| Crystal | Symmetry | System | Method | Remark | Bulk modulus [GPa] | expt. |
|---|---|---|---|---|---|---|
| cubic Hf$_4$AlS$_8$ | F$\bar{4}$3m, no. 216 | - | r²SCAN | - | 74 | - |
| hexagonal Ga$_2$Ni$_3$Sc | P6/mmm, no. 191 | - | r²SCAN | - | 150 | - |
| Cu2CdSiTe2S2 | Fmm2 | - | r²SCAN | - | 62 | - |
| cubic Ga$_6$PdY$_2$ | Fm$\bar{3}$m, no. 225 | - | r²SCAN | - | 92 | - |
| tetragonal SrCsP | P4/nmm, no. 129 | in the CsCaP lattice | r²SCAN | - | 31 | - |
| monoclinic C$_8$H$_5$LiO$_4$ | P2$_1$/c, no. 14 | - | r2SCAN+rVV10 | - | 24 | - |
| orthorhombic Tc$_2$Y | Pnnm, no. 58 | - | r²SCAN | - | 156 | - |
| rhombohedral CsKCl$_2$O$_8$ | R$\bar{3}$m, no. 166 | - | r²SCAN | - | 16 | - |
| trigonal WZrCaO$_6$ | P$\bar{3}$1c, no. 163 | - | r²SCAN | - | 110 | - |
| cubic WMoBa$_2$O$_6$ | Fm$\bar{3}$m, no. 225 | - | GGA-PBEsol | doubtful | 194 | - |
| monoclinic ZrS$_3$ | P2$_1$/m, no. 11 | - | r2SCAN+U+rVV10 | - | 43 | - |
| ScNb3O6 | P6322 | - | r²SCAN | - | 173 | - |
| monoclinic Zn$_{11}$AuLa | C2/m, no. 12 | - | r²SCAN | - | 93 | - |
| tetragonal CaSrSi | P4/nmm, no. 129 | - | r²SCAN | - | 34 | - |
| orthorhombic Sn$_4$Ca$_4$Ba$_3$ | Immm, no. 71 | - | r2SCAN+rVV10 | - | 32 | - |
| orthorhombic NiYGeSi | Cmcm, no. 63 | - | r²SCAN | - | 120 | - |
| trigonal Zr$_2$YO$_5$Cl | P$\bar{3}$m1, no. 164 | - | r2SCAN+rVV10 | - | 84 | - |
| Ca3C3S | P1 | - | r²SCAN | - | 67 | - |
| orthorhombic DyAsTe | Pnma, no. 62 | - | r²SCAN | - | 71 | - |
| CrVO4-type VInO$_4$ | - | - | AM05, Reuss's bound, as under hydrostatic pressure | - | 76 | bulk modulus = 69 GPa (CrVO4-type) |
| rhombohedral SnCd$_3$Se$_2$Te$_2$ | R3m, no. 160 | - | PET-MAD-S 1.6 (machine-learned potential) | - | 53 | - |
| tetragonal Sc$_2$Y$_2$Ge$_2$O | I4/mmm, no. 139 | - | r²SCAN | - | 98 | - |
| tetragonal Ag$_3$La$_2$Ba | P4/mmm, no. 123 | - | r²SCAN | - | 42 | - |
| monoclinic NbTi$_2$C$_2$ | C2/c, no. 15 | - | GGA-PBEsol | - | 197 | - |
| tetragonal Ti$_4$BTe$_2$ | I4/m, no. 87 | - | r²SCAN | - | 81 | - |
| Ca6ZnIn5 | Cmmm | - | r²SCAN | - | 38 | - |
| monoclinic MnZrHfSi$_2$ | C2/m, no. 12 | - | r²SCAN | - | 137 | - |
| rutile ZnF$_2$ | - | - | PBE0 | - | 109 | bulk modulus = 105 GPa |
| rhombohedral ZrLa$_2$SrO$_6$ | R3, no. 146 | - | r²SCAN | - | 110 | - |
| trigonal Zn$_3$HgCd$_2$Te$_6$ | P31m, no. 157 | - | LDA | - | 51 | - |
| HgGeS | Pmmn | - | r2SCAN+rVV10 | - | 26 | - |
| monoclinic Zr$_2$CN | C2/m, no. 12 | - | r²SCAN | - | 247 | - |